Computed values

Compound & Symmetry & Method & Result \\
\hline
monoclinic BaSrPtO₃ & C2/m, monoclinic & r2SCAN meta-GGA & vibrational entropy (50 K) 18.6 J/(mol K); vibrational entropy (100 K) 57.6 J/(mol K); vibrational entropy (200 K) 124.8 J/(mol K); vibrational entropy (298 K) 173.4 J/(mol K); vibrational entropy (600 K) 270.0 J/(mol K); vibrational entropy (1000 K) 344.4 J/(mol K) \\
rhombohedral La2NiMnO6 & R-3 & r2SCAN+U & vibrational entropy (50 K) 15 J/(mol K); vibrational entropy (100 K) 54 J/(mol K); vibrational entropy (200 K) 140 J/(mol K); vibrational entropy (298 K) 212 J/(mol K); vibrational entropy (600 K) 366 J/(mol K); vibrational entropy (1000 K) 488 J/(mol K) \\
tetragonal CaPd₂As₄ & I4/mmm, tetragonal & PBEsol+DMFT & electronic heat capacity coefficient γ 2.842 mJ/(mol K²) \\
monoclinic Fe₂Ni₆Rh & C2/m, monoclinic & r2SCAN meta-GGA & energy above hull 38 meV/atom; cohesive energy 4.83 eV/atom; states at Fermi level 0.70 per eV per atom; unenhanced Sommerfeld coefficient 14.85 mJ/(mol K²); density 9.28 g/cm³ \\